Computed values

LiEuAs [Pnma], U: 5, valence: 2 / r²SCAN+U, with Eu²⁺ and U = 5 eV / top of the occupied 4f states (r2SCAN+U): -1.4 eV / position of the lowest unoccupied 4f level (r2SCAN+U): 8.7 eV
NaEu2Cu2P3 [R-3m], U: 5, valence: 2 / r²SCAN+U, with Eu²⁺ and U = 5 eV / top of the occupied 4f states (r2SCAN+U): -0.7 eV / position of the lowest unoccupied 4f level (r2SCAN+U): 9.0 eV